{"formula": "Ru5FeZr2B2", "sg": "P4/mbm", "xc": "DFT-r2SCAN", "total magnetic moment [μB per formula unit]": 0.00}
{"formula": "VTl2F5", "sg": "P4/mmm", "xc": "DFT-r2SCAN", "magnetic moment [μB/formula unit]": 0.00}